Simulation summary

At the MACE-MPA-0 (machine-learned potential) level, HfSi2N4 (Cc, monoclinic) shows a volume of the unit cell of 304.1 Å³ and a number of atoms in the cell of 28.

According to DFT (PBEsol), Al4SnSb (P4/mmm) has a volume of the unit cell of 136.2 Å³ and a number of formula units Z of 1.

According to DFT (PBEsol), TaNb4N5 (C2/m, monoclinic) has a volume of the unit cell of 210.8 Å³ and a number of formula units Z of 2.

According to r2SCAN meta-GGA, KSrYF6 (P-6, hexagonal) has a volume of the unit cell (9 atoms) of 125.2 Å³.

According to r²SCAN+rVV10, CsHgAsS4 (I-4, tetragonal) has a volume of the unit cell of 408.7 Å³ and a number of formula units Z of 2.

At the r2SCAN meta-GGA level, Li2PdPt (Imm2) shows a volume of the unit cell of 109.1 Å³ and a number of atoms in the cell of 8.

According to DFT-LDA, SnSi3 (Fmm2, orthorhombic) has a volume of the unit cell of 380.4 Å³, a number of formula units Z of 4 and a volume per atom of 23.77 Å³.

At the DFT (PBE) level, wurtzite AlN shows a volume of the unit cell (4 atoms) of 42.52 Å³.